Task: estimate the DFT (PBEsol) result for cubic Hf₄N in No. 221 (ε_[001] = -0.75%, uniaxial).
Answer: frequency of the lowest Γ-point optical mode (negative values denote imaginary frequencies) 120.2 cm^-1

Q: What does DFT (PBEsol) give for Mg4SSeTe2 in R3m?
A: The frequency of the lowest Γ-point optical mode (negative values denote imaginary frequencies) is 27.50 cm^-1.

Task: estimate the HISS result for orthorhombic PtZn₂Cu in No. 65.
Answer: frequency of the lowest Γ-point optical mode (negative values denote imaginary frequencies) 68.42 cm^-1

Q: What does PET-OMAD-S (machine-learned potential) give for rhombohedral Ag₂Zn₃Al₃ in No. 155?
A: The frequency of the lowest Γ-point optical mode (negative values denote imaginary frequencies) is 68.92 cm^-1.

Task: estimate the HSE06 hybrid DFT result for orthorhombic La₃PS₂ in No. 71 (constrained to the Y₃PS₂ lattice).
Answer: frequency of the lowest Γ-point optical mode (negative values denote imaginary frequencies) 94.29 cm^-1

Task: estimate the r2SCAN meta-GGA result for KN3 in R-3m.
Answer: frequency of the lowest Γ-point optical mode (negative values denote imaginary frequencies) 125.4 cm^-1

Q: What does r2SCAN meta-GGA give for PdAuNiSn2 in P3m1 (+0.5% biaxial strain in the (10-10) plane)?
A: The frequency of the lowest Γ-point optical mode (negative values denote imaginary frequencies) is 55.99 cm^-1.

Task: estimate the HSE06 hybrid DFT result for Be2Cd2STe3 in Pmm2 (on the lattice of Be2Hg2STe3).
Answer: frequency of the lowest Γ-point optical mode (negative values denote imaginary frequencies) 30.96 cm^-1

Task: estimate the DFT (PBEsol) result for tetragonal Nb₂VZn in No. 123.
Answer: frequency of the lowest Γ-point optical mode (negative values denote imaginary frequencies) 132.8 cm^-1, basal-plane resistivity due to electron-phonon scattering at 300 K 34.28 micro-ohm cm, ρph(300 K) along c 43.93 micro-ohm cm, electron-phonon coupling constant λ 0.899 and electronic mean free path ℓ at 300 K 2.783 nm

Q: What does r²SCAN+D3(BJ)-ATM give for LuScV2O8 in I-4m2?
A: The frequency of the lowest Γ-point optical mode (negative values denote imaginary frequencies) is 91.35 cm^-1, the relative permittivity εr (electronic contribution, averaged over directions) is 4.418, the orientationally averaged refractive index in the long-wavelength limit is 2.102 and the birefringence (ne − no) is 0.191.

Q: What does EAM (force field) give for orthorhombic TiAg in No. 51?
A: The frequency of the lowest Γ-point optical mode (negative values denote imaginary frequencies) is 65.43 cm^-1.

Task: estimate the r2SCAN meta-GGA result for orthorhombic Sc₂WN₄ in No. 70.
Answer: frequency of the lowest Γ-point optical mode (negative values denote imaginary frequencies) 52.62 cm^-1

Q: What does MACE-MPA-0 (machine-learned potential) give for monoclinic SrLaO₄ in No. 8?
A: The frequency of the lowest Γ-point optical mode (negative values denote imaginary frequencies) is 99.50 cm^-1.

Task: estimate the BLYP result for trigonal Ba₂SeH₂ in No. 164 (at 8 GPa).
Answer: frequency of the lowest Γ-point optical mode (negative values denote imaginary frequencies) 80.78 cm^-1, relative permittivity εr (electronic contribution, averaged over directions) 4.615, orientationally averaged refractive index in the long-wavelength limit 2.148 and birefringence (ne − no) -0.008

Q: What does DFT (PBEsol) give for cubic CrRh₃ in No. 221?
A: The frequency of the lowest Γ-point optical mode (negative values denote imaginary frequencies) is 169.7 cm^-1.

Q: What does r2SCAN meta-GGA give for pyrochlore In₂Si₂O₇?
A: The frequency of the lowest Γ-point optical mode (negative values denote imaginary frequencies) is 49.76 cm^-1.

Task: estimate the PET-OMat-S (machine-learned potential) result for rhombohedral Cd₄Mg₃S₂Se₅ in No. 160.
Answer: frequency of the lowest Γ-point optical mode (negative values denote imaginary frequencies) 32.39 cm^-1

Q: What does LDA+SOC give for Cs2AgAuS2 in P-6m2?
A: The frequency of the lowest Γ-point optical mode (negative values denote imaginary frequencies) is 41.72 cm^-1.

Q: What does MACE-MPA-0 (machine-learned potential) give for orthorhombic Rh₂PbAs in No. 26?
A: The frequency of the lowest Γ-point optical mode (negative values denote imaginary frequencies) is 59.56 cm^-1.

Q: What does PET-OMat-S (machine-learned potential) give for rhombohedral Cd₃HgS₂Se₂ in No. 160 (applied [0001]–[11-20] shear of +3.38%)?
A: The frequency of the lowest Γ-point optical mode (negative values denote imaginary frequencies) is 22.49 cm^-1.

Q: What does vdW-DF-C09 give for rhombohedral NbInO₂ in No. 166?
A: The frequency of the lowest Γ-point optical mode (negative values denote imaginary frequencies) is 34.59 cm^-1.

Q: What does AM05 give for tetragonal RbLaF₄ in No. 123?
A: The frequency of the lowest Γ-point optical mode (negative values denote imaginary frequencies) is 80.77 cm^-1.

Q: What does SevenNet-0 (machine-learned potential) give for tetragonal Hf₂Ta₂C₃ in No. 139?
A: The frequency of the lowest Γ-point optical mode (negative values denote imaginary frequencies) is 67.66 cm^-1.

Task: estimate the DFT (PBEsol) result for RuAl2 in I4/mmm (+1.5% uniaxial strain along [001]).
Answer: frequency of the lowest Γ-point optical mode (negative values denote imaginary frequencies) 245.0 cm^-1